Ag3SnP7 in P21/m (at 600 K) was studied in r²SCAN, where its 100 × F_cubic/F_harmonic at classical thermal displacements equals 25, its percentage contribution of four-phonon processes to the scattering of heat-carrying phonons equals 16 and its percent of lattice heat conduction due to interband phonon tunneling equals 12. BaCuTiS3 in Cmcm, #63 (T = 300 K) was studied in r²SCAN, where its 100 × F_cubic/F_harmonic at classical thermal displacements equals 21, its percentage contribution of four-phonon processes to the scattering of heat-carrying phonons equals 9 and its percent of lattice heat conduction due to interband phonon tunneling equals 5. Sc2S3-type lutetium sesquiselenide (T = 600 K) was studied in r2SCAN+rVV10, where its 100 × F_cubic/F_harmonic at classical thermal displacements equals 25, its percentage contribution of four-phonon processes to the scattering of heat-carrying phonons equals 8 and its percent of lattice heat conduction due to interband phonon tunneling equals 12. strontium yttrate in Fd-3m, #227 (T = 600 K) was studied in r²SCAN, where its 100 × F_cubic/F_harmonic at classical thermal displacements equals 22, its percentage contribution of four-phonon processes to the scattering of heat-carrying phonons equals 6 and its percent of lattice heat conduction due to interband phonon tunneling equals 9. Within r²SCAN, potassium metaplumbate in Pnma, #62 (T = 300 K) is found to have a 100 × F_cubic/F_harmonic at classical thermal displacements of 20, a percentage contribution of four-phonon processes to the scattering of heat-carrying phonons of 13 and a percent of lattice heat conduction due to interband phonon tunneling of 19. Within r2SCAN+rVV10, K2NaGaAs2 in Ibam, #72 (T = 300 K) is found to have a 100 × F_cubic/F_harmonic at classical thermal displacements of 25, a percentage contribution of four-phonon processes to the scattering of heat-carrying phonons of 9 and a percent of lattice heat conduction due to interband phonon tunneling of 7. Within r²SCAN, InTaO4 in C2/m (at 300 K) is found to have a 100 × F_cubic/F_harmonic at classical thermal displacements of 14, a percentage contribution of four-phonon processes to the scattering of heat-carrying phonons of 7 and a percent of lattice heat conduction due to interband phonon tunneling of 5. Within r2SCAN+rVV10, CdI2-type magnesium diiodide (T = 300 K) is found to have a 100 × F_cubic/F_harmonic at classical thermal displacements of 21, a percentage contribution of four-phonon processes to the scattering of heat-carrying phonons of 11 and a percent of lattice heat conduction due to interband phonon tunneling of 3.